Simulation summary

Ni9Ca5 (R3m); r2SCAN; modulus of rigidity: 37 GPa; Young's modulus (Y): 97 GPa
vanadium-gallium (Fm-3m); r2SCAN; modulus of rigidity: 72.2 GPa; Young's modulus (Y): 187 GPa; negative ratio of transverse to axial strain: 0.29; D_calc: 6.62 g/cc; bulk modulus of elasticity: 152 GPa; A^U: 0.98 [measured: V3Ga (Pm-3n): density = 6.64 g/cm³ (x-ray lattice parameters)]
cesium hexafluoroplatinate(IV) (P-3m1); r2SCAN; modulus of rigidity: 11.8 GPa; Young's modulus (Y): 30.5 GPa; negative ratio of transverse to axial strain: 0.30; D_calc: 5.67 g/cc; bulk modulus of elasticity: 24.1 GPa; A^U: 0.53
GaV3Ta2 (R-3m); r2SCAN; modulus of rigidity: 75.6 GPa; Young's modulus (Y): 201 GPa; negative ratio of transverse to axial strain: 0.33; D_calc: 10.8 g/cc; bulk modulus of elasticity: 197 GPa; A^U: 0.44
AgMgCa3 (P2_1/m); r2SCAN; modulus of rigidity: 9.1 GPa; Young's modulus (Y): 24.5 GPa; negative ratio of transverse to axial strain: 0.34; D_calc: 2.57 g/cc; bulk modulus of elasticity: 24.5 GPa; A^U: 5.5
In3Sc9O2 (P-3m1); r2SCAN; modulus of rigidity: 55.6 GPa; Young's modulus (Y): 138 GPa; negative ratio of transverse to axial strain: 0.24; D_calc: 4.84 g/cc; bulk modulus of elasticity: 88.4 GPa; A^U: 0.35
GaCo2Gd2C (Immm); r2SCAN; modulus of rigidity: 37 GPa; Young's modulus (Y): 101 GPa
In7AlAs8 (F-43m); r2SCAN+rVV10; modulus of rigidity: 30 GPa; Young's modulus (Y): 78 GPa